Simulation summary

Formula  Symmetry  Theory  Sommerfeld coefficient [mJ/(mol K²)]
theta-CuAl₂  -  PBEsol with the coupling to phonons  3.23
cubic Laves phase YIr₂  -  PBEsol with the coupling to phonons  4.79
Nb₂RuH  I4/mcm, #140  PBEsol with the coupling to phonons  14.22
ScZrMoAl₃  R3̄m, #166  PBEsol with the coupling to phonons  13.20
Pt₇Al  Fm3̄m, #225  PBEsol with the coupling to phonons  32.98
L12 AgAu₃  Pm3̄m, #221  PBEsol with the coupling to phonons  3.07
BaPdIn  P2₁3, #198  PBEsol with the coupling to phonons  5.27
Ra3BaPt2  P3m1  PBEsol with the coupling to phonons  6.37